DFT results

compound; space group; functional; result
C8H16Cl2O2Pt; C2/c; r2SCAN+rVV10; "average Bader charge of Pt 0.51 e; average Bader charge of H 0.06 e; average Bader charge of C 0.25 e; average Bader charge of O -1.15 e; average Bader charge of Cl -0.60 e"
GaMo4Te4Se4; F-43m; r²SCAN; "average Bader charge of Ga 0.63 e; average Bader charge of Mo 0.92 e; average Bader charge of Te -0.49 e; average Bader charge of Se -0.59 e"
Na2LiBe2F7; P-421m; r²SCAN; "average Bader charge of Na 0.92 e; average Bader charge of Li 0.91 e; average Bader charge of Be 1.78 e; average Bader charge of F -0.90 e"
La4YS7; Cm; r2SCAN+rVV10; "average Bader charge of La 1.86 e; average Bader charge of Y 1.98 e; average Bader charge of S -1.35 e"
In2Sc6CO; Fm-3m; r²SCAN; "average Bader charge of Sc 1.45 e; average Bader charge of In -2.34 e; average Bader charge of C -2.43 e; average Bader charge of O -1.59 e"
CoFeW; Imma; r²SCAN; "average Bader charge of W 0.32 e; average Bader charge of Fe 0.00 e; average Bader charge of Co -0.32 e"
SrSeO3 (strontium selenite); P1; r²SCAN; "average Bader charge of Sr 1.68 e; average Bader charge of Se 2.03 e; average Bader charge of O -1.24 e"
Pd2CoZr6; P-62m; r²SCAN; "average Bader charge of Zr 0.97 e; average Bader charge of Co -2.01 e; average Bader charge of Pd -1.90 e"
LiSr3TcO6; R-3c; r²SCAN; "average Bader charge of Li 0.91 e; average Bader charge of Sr 1.59 e; average Bader charge of Tc 2.26 e; average Bader charge of O -1.32 e"
Ni3RhS6; R3; r²SCAN; "average Bader charge of Ni 0.78 e; average Bader charge of Rh 0.62 e; average Bader charge of S -0.49 e"
NbCoSr3O7; Cm; r2SCAN+U; "average Bader charge of Sr 1.61 e; average Bader charge of Co 1.67 e; average Bader charge of Nb 2.86 e; average Bader charge of O -1.34 e"
BeLi2Cl4; Pnma; r²SCAN; "average Bader charge of Li 0.92 e; average Bader charge of Be 1.72 e; average Bader charge of Cl -0.89 e"
TlCdCe; P6_3/mmc; r²SCAN; "average Bader charge of Ce 1.28 e; average Bader charge of Cd -0.34 e; average Bader charge of Tl -0.94 e"
CuPtZr; I4mm; r²SCAN; "average Bader charge of Zr 1.76 e; average Bader charge of Pt -1.43 e; average Bader charge of Cu -0.32 e"
RbBBr3; Pnnm; r2SCAN+rVV10; "average Bader charge of Rb 0.86 e; average Bader charge of B 1.05 e; average Bader charge of Br -0.64 e"
Sn4Cu4Dy3; Immm; r²SCAN; "average Bader charge of Dy 1.52 e; average Bader charge of Cu -0.36 e; average Bader charge of Sn -0.78 e"